Computed values

Q: What does r²SCAN give for Ga2ZnMgCa4 (space group R-3m)?
A: The zinc 3d occupation number per atom is 10, the occupied Zn 3d band center relative to the Fermi level is -7.31 eV, the gallium 4s occupation number per atom is 1.6, the occupied Ga 4s band center relative to the Fermi level is -5.72 eV, the gallium 4p occupation number per atom is 3.6 and the occupied Ga 4p band center relative to the Fermi level is -1.19 eV.

Task: estimate the r2SCAN+U result for Na2ZnNiF6 (space group P21/c).
Answer: zinc 3d occupation number per atom 10, barycentre of the filled part of the Zn 3d band referenced to the valence band edge Ev -3.40 eV, nickel 3d occupation number per atom 8.1, barycentre of the filled part of the Ni 3d band referenced to the valence band edge Ev -1.78 eV, fluorine 2p occupation number per atom 5.8 and barycentre of the filled part of the F 2p band referenced to the valence band edge Ev -3.04 eV

Task: estimate the r2SCAN+U result for NiTi2P3O12 (space group R-3c).
Answer: oxygen 2p occupation number per atom 5.0 and barycentre of the filled part of the O 2p band referenced to the valence band edge Ev -5.74 eV

Q: What does r2SCAN+U give for Mn5Sr5O13 (space group P4/m)?
A: The manganese 3d occupation number per atom is 4.9, the barycentre of the filled part of the Mn 3d band referenced to the valence band edge Ev is -3.60 eV, the oxygen 2p occupation number per atom is 5.2 and the barycentre of the filled part of the O 2p band referenced to the valence band edge Ev is -2.58 eV.

Q: What does r2SCAN+rVV10 give for C8H10Br2N6O2Zn (space group P-1)?
A: The nitrogen 2p occupation number per atom is 4.0, the barycentre of the filled part of the N 2p band referenced to the valence band edge Ev is -5.53 eV, the hydrogen 1s occupation number per atom is 0.6, the barycentre of the filled part of the H 1s band referenced to the valence band edge Ev is -7.04 eV, the bromine 4p occupation number per atom is 5.7 and the barycentre of the filled part of the Br 4p band referenced to the valence band edge Ev is -1.02 eV.

Q: What does r²SCAN give for Ga3AuLa4 (space group Pmm2)?
A: The lanthanum 5d occupation number per atom is 2.1, the occupied La 5d band center relative to the Fermi level is -1.60 eV, the lanthanum 4f occupation number per atom is 0.1, the occupied La 4f band center relative to the Fermi level is -1.14 eV, the gold 5d occupation number per atom is 9.5 and the occupied Au 5d band center relative to the Fermi level is -4.95 eV.